zinc-blende GaAs (F-43m), defect pair of a Se atom occupying an As lattice site and interstitial H by hybrid DFT (HSE06) (remark: shallow levels aren't counted) => highest stable charge 2 e, lowest stable charge 0 e
m-HfO2, defect pair of a S atom occupying an O lattice site and a W atom occupying a Hf lattice site by hybrid DFT (HSE06) (remark: S_O–W_Hf(+8) may not be converged; the host may rearrange around S_O–W_Hf(+8); a level of S_O–W_Hf may be missing; shallow levels aren't counted) => highest stable charge 8 e
wurtzite GaN, defect pair of a B atom occupying a Ga lattice site and a Zn atom occupying a Ga lattice site by hybrid DFT (HSE06) (remark: shallow levels aren't counted) => highest stable charge 0 e, lowest stable charge -1 e
beta-Ga2O3, defect pair of an Al atom occupying a Ga lattice site and a Li atom occupying a Ga lattice site by hybrid DFT (HSE06) (remark: shallow levels aren't counted) => highest stable charge 1 e, lowest stable charge -2 e
BN (F-43m), boron–nitrogen divacancy by hybrid DFT (HSE06) (remark: shallow levels aren't counted) => highest stable charge 2 e, lowest stable charge -2 e
α-Al2O3, defect pair of a La atom occupying an Al lattice site and an Y atom occupying an Al lattice site by hybrid DFT (HSE06) (remark: shallow levels aren't counted) => highest stable charge 2 e
HfZrO4 (Pc), Hf vacancy defect, ordered alloy by hybrid DFT (HSE06) (remark: v_Hf(0) can rearrange into a lower defect; the host may rearrange around v_Hf(0); v_Hf can rearrange into a lower defect; shallow levels aren't counted) => highest stable charge 0 e
monoclinic ZrO2 (P2_1/c), defect pair of a Ca atom occupying a Zr lattice site and a Nb atom occupying a Zr lattice site by hybrid DFT (HSE06) (remark: the host may rearrange around Ca_Zr–Nb_Zr(+1); shallow levels aren't counted) => highest stable charge 1 e